Computed values

According to r²SCAN+U, Na5CeO4 in C2/m has a T_lum (film thickness 10 nm) of 84 %, a width of the photon-energy range with hyperbolic dispersion of 1.07 eV and an average interband contribution to Im(ε) in the 800–2500 nm range of 1.2.